First-principles data

r2SCAN+rVV10 run on tetragonal MgF2(100)/bcc Nb(100) (remark: an idealized interface; this method failed its lab check) finished: inverse interfacial capacitance density at fixed ionic positions = -2.1 m²/F, extra SiO₂-equivalent thickness with electronic screening only = -0.7 Å
r2SCAN+rVV10 run on monoclinic Ta2O5(100)/hexagonal WN(0001) (remark: an idealized interface; this method failed its lab check) finished: inverse interfacial capacitance density at fixed ionic positions = -1.5 m²/F, extra SiO₂-equivalent thickness with electronic screening only = -0.5 Å
r2SCAN+rVV10 run on cubic SrF2(110)/fcc Au(110) (remark: an idealized interface; this method failed its lab check) finished: inverse interfacial capacitance density at fixed ionic positions = 2.5 m²/F, extra SiO₂-equivalent thickness with electronic screening only = 0.9 Å
r2SCAN+rVV10 run on P-3m1 Mg(OH)2(0001) on Fm-3m Pd(111) (remark: an idealized interface; this method failed its lab check) finished: inverse interfacial capacitance density at fixed ionic positions = -0.4 m²/F, extra SiO₂-equivalent thickness with electronic screening only = -0.1 Å